- crystalline Mo3W on amorphous ZrO2 with 2 O/nm² between them: r2SCAN (remark: a learned potential made the glass; this method failed its lab check) metal gate effective work function 3.873 eV
- CrRbS2O8 (P-3, trigonal), +2.4% [0001]/[1-100] shear strain: MACE-MPA-0 (machine-learned potential) ΔE vs. the undeformed cell 0.505 meV/atom, stress in shear 0.455 GPa
- calcium palladium silicide Ca2PdSi2 (P4/mbm, tetragonal): r2SCAN average Ca Bader charge 1.32 e, average Pd Bader charge -0.96 e, average Si Bader charge -0.84 e
- iridium palladium germanide IrPdGe2 (P2_1/m, monoclinic): r2SCAN density of states at the Fermi level with spin-orbit coupling 0.21 per eV per atom
- Te2Se (P63mc), F on Se's site, in the growth that favours it most: r²SCAN+rVV10 with HSE06 band edges (remark: further charges may be stable) ΔE_f(q = +1) with the Fermi energy at the VBM 0.07 eV, ΔE_f(q = -1) with the Fermi energy at the VBM 1.61 eV
- CuSrSeF (P4/nmm, tetragonal), Cr substituting for Cu, at the allowed chemical potentials that minimize its formation energy: r²SCAN with HSE06 band edges ΔE_f(q = +2) with the Fermi energy at the VBM 1.14 eV, ΔE_f(q = +1) with the Fermi energy at the VBM 0.76 eV, ΔE_f(q = 0) with the Fermi energy at the VBM 1.57 eV, ΔE_f(q = -1) with the Fermi energy at the VBM 4.12 eV
- indium aluminum fluoride InAlF4 (C2/c, monoclinic), p-type carriers: HSE06+SOC thermopower S with 1e+18 carriers/cm³ at room temperature 582 μV K⁻¹, thermopower S with 1e+19 carriers/cm³ at room temperature 384 μV K⁻¹, thermopower S with 1e+20 carriers/cm³ at room temperature 188 μV K⁻¹, thermopower S with 1e+21 carriers/cm³ at room temperature 35 μV K⁻¹
- Al4PAs2Sb (R3m, rhombohedral), at 1.5 GPa: r2SCAN lowest zone-center optical phonon frequency (negative if imaginary) 51.70 cm^-1, direction-averaged lattice contribution to the thermal conductivity at room temperature 37.53 W/(m K), basal-plane (⊥ c) lattice thermal conductivity at room temperature 45.40 W/(m K), mean κ_lat of the monoisotopic crystal at room temperature 37.92 W/(m K)
- In4Sb3PS4 (Cm, monoclinic): PET-OMAD-S (machine-learned potential) bulk modulus K 29 GPa
- Sc3PdPtIn3 (P-6): r2SCAN scandium 3d occupation number per atom 1.8, mean energy of the filled scandium 3d states measured from the Fermi level -2.23 eV, palladium 4d occupation number per atom 9.3, mean energy of the filled palladium 4d states measured from the Fermi level -3.56 eV, platinum 5d occupation number per atom 8.9, mean energy of the filled platinum 5d states measured from the Fermi level -3.84 eV
- LaSeO3F (P2_1/c, monoclinic): HSE06 computed smallest direct gap 5.46 eV, bandgap calculated with spin–orbit coupling (SOC) 5.39 eV
- yttrium scandium oxide Y3ScO6 (Ia-3, cubic), Y antisite on the Sc site, at the allowed chemical potentials that minimize its formation energy: r²SCAN with HSE06 band edges (remark: Its formation energy is below zero at every Fermi level, so either the crystal takes up this defect in bulk, or a competing phase that would limit it isn't listed) ΔE_f(q = 0) with the Fermi energy at the VBM -0.25 eV, ΔE_f(q = -1) with the Fermi energy at the VBM 4.90 eV, ΔE_f(q = -2) with the Fermi energy at the VBM 10.18 eV
- chromium vanadium tungsten oxide CrVWO6 (P-31c, trigonal): r²SCAN+U m_h* (ab plane) 4.8 m0, effective hole mass along the crystallographic c axis 1.8 m0
- monoclinic NbAlO4, Mg substituting for Al: DD-RSH-CAM trap level E_t − E_v (+1/−1) 1.84 eV, trap depth E_c − E_t (+1/−1) 4.80 eV
- C10H9BrClNO2 (P2_1, monoclinic): r²SCAN+rVV10 electron band mass 4.20 m0
- calcium silver silicide Ca2AgSi3 (Fmmm, orthorhombic), p-type carriers: r²SCAN+SOC (remark: The undoped crystal's own electrons and holes change the coefficient by 10 μV/K or more up to 10²¹ per cm³ at 300 K, up to 10²¹ at 600 K and up to 10²¹ at 900 K, and the second set's often at heavier doping and lower temperature too. Those values, of which some even have their sign reversed, hang on the overlap, and on giving electrons and holes the same relaxation time. r2SCAN can close a real gap. HSE06 gives these bands no gap) thermopower S with 1e+18 carriers/cm³ at 600 K -10 μV K⁻¹, thermopower S with 1e+19 carriers/cm³ at 600 K -10 μV K⁻¹, thermopower S with 1e+20 carriers/cm³ at 600 K -9 μV K⁻¹, thermopower S with 1e+21 carriers/cm³ at 600 K 1 μV K⁻¹